DFT results

C1 N1 Nb2 Ti6 [Fm-3m, No. 225] by RPA@r2SCAN -> formation energy -0.50 eV per atom
Mo1 Ni1 P1 [Pnma, No. 62] by DFT-r2SCAN -> formation energy -0.55 eV per atom
Al1 Ga1 In2 N3 Sb1 [Pm, No. 6] by r2SCAN+SOC -> formation energy -0.18 eV per atom
Co1 Fe2 Mn1 P2 [Pmc21, No. 26] by DFT-r2SCAN -> formation energy -0.49 eV per atom
Cu2 Nb1 O11 Ta3 [Cc, No. 9] by r2SCAN+U -> formation energy -2.67 eV per atom
Mo2 Sn1 Ti1 [Ama2, No. 40] by DFT-HSE06 (remark: doubtful: it includes the strain energy of another functional's geometry) -> formation energy -0.19 eV per atom
Pt2RhIn [P4/mmm] by DFT-r2SCAN -> formation energy -0.36 eV per atom
C1 Sb1 Ti2 [R-3m, No. 166] by DFT (LDA) -> formation energy -0.74 eV per atom
O12 Tb6 Tc1 [R-3, No. 148] by DFT-r2SCAN -> formation energy -3.41 eV per atom
Br6 Ca1 Cs2 Mn1 [P-3m1, No. 164] by r2SCAN+U+rVV10 -> formation energy -1.93 eV per atom
Ge2 O6 Si1 [Ibam, No. 72] by DFT-HSE06 -> formation energy -2.07 eV per atom
Ag1 Bi1 Sn1 [F-43m, No. 216] by DFT-r2SCAN -> formation energy 0.13 eV per atom
Au12 C21 Si2 Ti28 [P1, No. 1] by DFT-r2SCAN -> formation energy -0.81 eV per atom
C2 Ga2 Mn3 Ti1 [P3m1, No. 156] by DFT-r2SCAN -> formation energy -0.31 eV per atom
Ca2 O6 Rh1 Zr1 [P21/c, No. 14] by DFT-r2SCAN -> formation energy -2.72 eV per atom
Mg2EuAs2 [P-3m1] by PET-OMat-S (machine-learned potential) -> formation energy -0.97 eV per atom
Heusler Mn2VGa [Fm-3m] by LAK -> formation energy -0.29 eV per atom
In3Sn [P63/mmc] by revTPSS -> formation energy -0.02 eV per atom
D019 La3Al by DFT (LDA) (remark: doubtful: it includes the strain energy of another functional's geometry) -> formation energy -0.19 eV per atom
Ru2AlSb [Fm-3m] by DFT-r2SCAN -> formation energy -0.36 eV per atom
C3H20N4O10 [Fmm2] by DFT (LDA) (remark: doubtful: it includes the strain energy of another functional's geometry) -> formation energy -1.17 eV per atom
Ag1 Ga1 Hf4 [I422, No. 97] by PET-MAD-S 1.6 (machine-learned potential) -> formation energy -0.22 eV per atom
Co1 Ir2 W1 [I4/mmm, No. 139] by DFT-PBEsol -> formation energy -0.22 eV per atom
Ir1 Si2 U1 [Immm, No. 71] by MS1 (remark: doubtful: it includes the strain energy of another functional's geometry) -> formation energy -0.44 eV per atom